{"compound": "BaSrZrO4", "space_group": "Pmmn", "method": "DFT-r2SCAN", "mass per unit volume [g/cm^3]": 5.61, "E_hull (compound itself excluded from the hull) [meV per atom]": 35, "cohesion energy [eV/atom]": 6.37}
{"compound": "Co2GeO3", "space_group": "P-1", "system": "at a temperature of 600 K", "method": "r2SCAN+U", "size of cubic forces relative to harmonic forces in per cent for classical thermal motion": 27, "percent 4-phonon contribution to τ⁻¹ of heat-carrying phonons": 12, "100 × κ_C/(κ_P + κ_C)": 20}
{"compound": "AgPbTeF", "space_group": "P4/nmm", "system": "under 1.5 GPa pressure", "method": "DFT-r2SCAN", "remark": "without LO-TO splitting", "ω_max(Γ) [cm-1]": 238}
{"compound": "Cu2Sb3", "space_group": "R-3c", "system": "(10-11) slab, 11.2 Å thick film", "method": "DFT-r2SCAN", "remark": "doubtful: it includes the strain energy of another functional's geometry", "specific surface energy [J m-2]": 0.53}
{"compound": "Sc2Pd2Sn", "space_group": "R-3m", "method": "DFT-r2SCAN", "unscreened Drude plasma frequency ħω_p [eV]": 1.61, "unscreened plasma energy (minimum over polarisation directions) [eV]": 1.01, "energy of the lowest-lying plasmon [eV]": 13.13, "percentage of solar radiation absorbed by an opaque slab [%]": 48, "luminous transmittance of a 10 nm thick film [%]": 25, "width of the hyperbolic region [eV]": 0.00}
{"compound": "CaAsF5", "space_group": "P2_1/c", "method": "DFT-r2SCAN", "energy above the hull (EAH) [meV per atom]": 95, "cohesion energy [eV/atom]": 4.36, "mass per unit volume [g/cm^3]": 3.48}
{"compound": "Rb2SnBr2Cl2", "space_group": "I4/mmm", "method": "r2SCAN+rVV10 shifted to the HSE06 gap", "computed optical absorption onset relative to E_g [eV]": 0.00, "direct optical absorption coefficient α at λ = 589 nm [per μm]": 10, "ideal solar cell efficiency η (thickness L = 0.5 μm, direct absorption) [%]": 24.7}
{"compound": "ordered LaP0.8Sb0.2", "space_group": "C2/m", "system": "biaxial ε_∥ = +0.5%, (001) plane", "method": "DFT-PBEsol", "remark": "doubtful: the average over energy may be far from the value at the Fermi level itself, and can even change the other way", "DOS within ~0.2 eV of E_F [states/eV per atom]": 0.166}
{"compound": "Zr2N", "space_group": "I4_1/amd", "method": "HSE12s", "mean atomic volume [Å³/atom]": 16.2}
{"compound": "Ba2RhCuN", "space_group": "P4/mmm", "method": "r2SCAN+rVV10", "Ba 5d partial density of states at the Fermi level per eV per Ba atom": 0.48, "Rh 4d partial density of states at the Fermi level per eV per Rh atom": 0.42, "Cu 3d partial density of states at the Fermi level per eV per Cu atom": 0.034, "N 2p partial density of states at the Fermi level per eV per N atom": 0.24}
{"compound": "Ba2AlO3F", "space_group": "P4/nmm", "method": "DFT-HSE06", "computed electronic band gap [eV]": 4.45}
{"compound": "Hf6CrIn2", "space_group": "P-62m", "method": "DFT-r2SCAN", "N(E_F) [per eV per atom]": 0.80}
{"compound": "ordered RbNaSnSbBr0.5Cl0.5", "space_group": "R3m", "system": "temperature: 600, bands: hse06, carriers: electrons, doping: 19", "method": "AMSET without the carriers' screening of phonons (r2SCAN's bands fitted to HSE06's, with spin-orbit coupling)", "Fröhlich scattering rate for electrons in the pristine material at 600 K [per ps]": 153.6, "AMSET-predicted Seebeck coefficient α at 600 K for 10¹⁹ cm⁻³ electron doping [uV/K]": -446}
{"compound": "Ti3Se", "space_group": "I-4", "method": "DFT-PBEsol", "K_0 [GPa]": 140}
{"compound": "HfRuRhGa", "space_group": "F-43m", "method": "DFT-r2SCAN", "unscreened Drude plasma frequency ħω_p [eV]": 1.81, "energy of the lowest-lying plasmon [eV]": 14.86, "percentage of solar radiation absorbed by an opaque slab [%]": 49, "luminous transmittance of a 10 nm thick film [%]": 24, "mean imaginary part of the interband dielectric function from 800 to 2500 nm": 28}
{"compound": "Y3Mg2Ru", "space_group": "Cmmm", "method": "DFT-r2SCAN", "average Y Bader charge [e]": 1.25, "average Mg Bader charge [e]": -0.30, "average Ru Bader charge [e]": -3.14}
{"compound": "HfZr2Pd4Sb4", "space_group": "I-42m", "system": "at a temperature of 300 K", "method": "DFT-r2SCAN", "κ_L [W/m·K]": 7.2, "isotopically pure κ_ph [W/m·K]": 7.3, "κ_L at 100 nm grain size [W/m·K]": 3.7, "phonon thermal diffusivity D_ph [mm²/s]": 4.1, "constant-volume heat capacity [MJ/(m³ K)]": 1.74, "heat-capacity-weighted mean anharmonic linewidth relative to frequency (%)": 0.57}
{"compound": "Ca2Mg3Cu2Ga", "space_group": "Cm", "method": "DFT-r2SCAN", "elastic shear modulus [GPa]": 22.3, "Young's modulus of elasticity [GPa]": 56.7, "ν": 0.27, "mass per unit volume [g/cm^3]": 3.32, "bulk modulus B [GPa]": 40.1, "universal elastic anisotropy (A_U)": 1.4}
{"compound": "CaAl2Si2-type BaCd2As2", "space_group": "P-3m1", "method": "DFT-r2SCAN", "magnetic moment [μB per atom]": 0.00}
{"compound": "Ho2FeC4", "space_group": "Ibam", "system": "(011) surface, ending in C over HoC", "method": "DFT-r2SCAN", "mean tensile surface stress (τ_11 + τ_22)/2 [N/m]": -0.2}
{"compound": "MgNbFe2", "space_group": "Fm-3m", "method": "AM05", "DOS within ~0.2 eV of E_F [states/eV per atom]": 1.028, "⟨v_F⟩ [10⁵ m/s]": 2.266, "spin polarization P close to the Fermi level [%]": -64.12, "highest spin magnetic moment among all atomic sites [Bohr magnetons]": 0.491}
{"compound": "BaSrSi", "space_group": "Pnma", "method": "DFT-r2SCAN", "Si a-axis RMS displacement at 298 K [Å]": 0.125, "rms displacement of Si along the b axis at 298 K [Å]": 0.123, "rms displacement of Si along c at 298 K [Å]": 0.121}
{"compound": "Ba on top of InGaAs2(110)", "method": "r2SCAN with HSE06 band edges", "remark": "this method failed a lab check: a barrier's change between two contacts on one III–V crystal; this method failed a lab check: a barrier's change between two nitrides or other such compounds on Si or Ge", "E_c − E_F at the interface [eV]": -0.263, "E_F − E_v at the interface [eV]": 0.782}
{"compound": "ordered GaSb0.5P0.5", "space_group": "P-4m2", "system": "positive charge carriers (holes)", "method": "HSE06 with spin–orbit coupling", "S (600 K, doping 1e+18 cm⁻³) [uV/K]": 452, "S (600 K, doping 1e+19 cm⁻³) [uV/K]": 272, "S (600 K, doping 1e+20 cm⁻³) [uV/K]": 144}
{"compound": "IrPtZn2", "space_group": "P4/mmm", "method": "DFT-r2SCAN", "ρλ product along the least favorable axis [×10⁻¹⁶ Ω m²]": 14.2}
{"compound": "La(0001) (P6_3/mmc) deposited on Mo5Si3(110) (I4/mcm)", "method": "r2SCAN+rVV10", "work of interfacial separation [J m-2]": 3.07, "closest atomic contact across the interface [Å]": 2.83, "contact potential difference (CPD) [eV]": -1.17}
{"compound": "CuIn0.35Al0.65Te2", "space_group": "I-42d", "system": "randomly substituted solid solution", "method": "DFT-HSE06", "computed E_gap with SO coupling [eV]": 1.57, "computed band gap bowing parameter [eV]": 0.46}
{"compound": "Ba2Ni3", "space_group": "P-3m1", "method": "r2SCAN+rVV10", "Ba 5d partial density of states at the Fermi level per eV per Ba atom": 0.51, "Ni 3d partial density of states at the Fermi level per eV per Ni atom": 0.71}
{"compound": "Ca2MgGa3", "space_group": "R-3m", "system": "at the lattice parameters of Ca2MgAl3", "method": "BLYP", "DOS within ~0.2 eV of E_F [states/eV per atom]": 0.511}
{"compound": "malayaite (CaSnSiO5)", "method": "DFT-r2SCAN", "electronic contribution to the dielectric constant": 3.21, "ionic dielectric constant": 15.1, "refractive index (RI)": 1.79, "birefringence magnitude": 0.048, "sub-gap reflectivity R": 0.080, "electronic polarizability α_e [Å³ per formula unit]": 9.92, "experiment": "refractive index 1.784 (malayaite, at 589 nm, single value given for biaxial mineral)"}
{"compound": "CaCo2Si2", "space_group": "I4/mmm", "system": "uniaxial ε_[110] = +3%, ε_⊥ = 0", "method": "DFT-PBEsol", "remark": "without LO-TO splitting", "ω_max(Γ) [cm-1]": 386}
{"compound": "ordered K0.5Li0.5MgBi", "space_group": "P4mm", "method": "DFT-PBEsol", "lowest zone-center optical phonon frequency (negative if imaginary) [cm-1]": 54.07}